DFT results

amorphous Ge39As29Te32 by r2SCAN (remark: a learned potential made the glass) -> static dielectric constant 27.828
C12H15Cl3NO5P (P21) by r2SCAN+rVV10 shifted to the HSE06 gap -> refractive index at 589 nm (along b) 1.67, refractive index at 589 nm (at 29° from a) 1.69, refractive index at 589 nm (at 24° from c) 1.74
CoInPd4 (Pm) by PBEsol+DMFT -> largest lasting moment of a d shell in the paramagnet 1.875 μB, largest instantaneous moment of a d shell 1.974 μB
perovskite GdScO3(110) deposited on hexagonal WSe2(0001) by r2SCAN+rVV10 -> work of separation 0.40 J/m², shortest distance across 3.09 Å, interface dipole -0.21 eV
Th(SO4)2·9H2O (P21/m) by HSE06 -> theoretical band gap 7.46 eV
BaMnSnS4 (Fdd2) by r2SCAN+rVV10 -> shear modulus 17.0 GPa, Young's modulus 44.3 GPa, Poisson ratio 0.30, density 3.85 g/cm³, hydrostatic bulk modulus 36.5 GPa, universal anisotropy index 0.29 [experiment: density 3.828 g/cm³ (orthorhombic, single crystal, X-ray density)]
LaMnCoP2 (I-4m2) by r2SCAN -> quadrupole coupling size (Mn) 7.30 MHz, highest NQR line (Mn) 2.15 MHz, field gradient Vzz (Co) 2.66 ×10²¹ V/m², field gradient's asymmetry (Co) 0.03, quadrupole coupling size (Co) 27.0 MHz, highest NQR line (Co) 5.79 MHz
Ti3V2O6 (C2/m) by r2SCAN -> magnetic moment 0.18 μB/atom
Pd5Pt4Ge4 (I4/m) by r2SCAN -> absorption of a small sphere in water (400 to 700 nm) 18 μm²/μm³, absorption of a small sphere in water (700 to 1350 nm) 4.8 μm²/μm³
Mn2CoB2 (Cmmm) by r2SCAN+rVV10 -> formation energy -0.42 eV/atom
Ca4PdO6 (R-3c) by HSE06 -> theoretical least direct gap 3.59 eV, theoretical band gap with spin-orbit coupling 3.58 eV
BaLa2MnS5 (I4/mcm) by r2SCAN -> nearest neighbours (Mn–S) 2.34 Å, nearest neighbours (La–S) 2.82 Å, nearest neighbours (Ba–S) 3.44 Å
Li2TaO3 (C2/m) by HSE06+SOC -> undoped Seebeck coefficient with scattering by density of states (900 K) 142 μV/K
InSnTe (R-3m) by optB88-vdW -> formation energy -0.19 eV/atom
amorphous C35H34Si31 (ρ = 1.958 g/cm³) by r2SCAN+rVV10 (remark: a learned potential made the glass) -> harmonic heat capacity (100 K) 0.212 J/(g K), harmonic heat capacity (150 K) 0.395 J/(g K), harmonic heat capacity (200 K) 0.578 J/(g K), harmonic heat capacity (250 K) 0.746 J/(g K), harmonic heat capacity (300 K) 0.892 J/(g K), harmonic heat capacity (400 K) 1.12 J/(g K)
Y4C7 (P21/c) by r2SCAN+SOC (remark: The undoped crystal's own electrons and holes change the coefficient by 10 μV/K or more up to 10¹⁹ per cm³ at 300 K, up to 10²⁰ at 600 K and up to 10²⁰ at 900 K, and the second set's often at heavier doping and lower temperature too. Those values, of which some even have their sign reversed, hang on the gap, and on giving electrons and holes the same relaxation time. r2SCAN usually makes a gap too narrow. HSE06 gives these bands a gap of 0.33 eV) -> undoped Seebeck coefficient (third, 300 K) -11 μV/K, undoped Seebeck coefficient (third, 600 K) 17 μV/K, undoped Seebeck coefficient (third, 900 K) 56 μV/K
Tl2RhCl6 (R-3) by r2SCAN+rVV10 -> magnetisation 0.050 T, spin polarisation at Fermi level -55 %
Y2ScPtGa3Ge2 (Amm2) by r2SCAN -> states at the Fermi level per eV per atom of its element (Ge 4p) 0.18
rhombohedral IrF3(0001) deposited on rhombohedral Al2O3(0001) by r2SCAN+rVV10 -> work of separation 3.10 J/m², shortest distance across 1.83 Å, interface dipole 1.12 eV
BiGaSe3 (Ama2) by HSE06 -> theoretical band gap 1.90 eV
CaYBi (I4/mmm) by r2SCAN+rVV10 -> plasma frequency 2.67 eV, rms Fermi velocity 4.57 ×10⁵ m/s, resistivity times mean free path 33.1 ×10⁻¹⁶ Ω m², lowest plasma frequency 1.05 eV, highest plasma frequency 3.19 eV, resistivity times mean free path along best axis 23.8 ×10⁻¹⁶ Ω m²
In0.125Al0.3125Ga0.5625N/GaN on GaN(10−10) by HSE06+SOC (remark: this method failed a lab check: barrier for holes) -> hole barrier from the first layer into the second -0.025 eV
C6H26As2Mn3N8S6 (P-1) by r2SCAN+rVV10 -> electron density of states mass 2.1 m_e, effective density of conduction states at 300 K 7.5e+19 per cm³, distance to the next conduction band of its spin 0.26 eV, distance to the conduction bottom of the other spin 0.02 eV, hole mass 3.3 m_e, hole density of states mass 2.1 m_e
ScNi2Ge (P63/mmc) by linear response in r2SCAN -> electron-phonon coupling λ in r2SCAN 0.29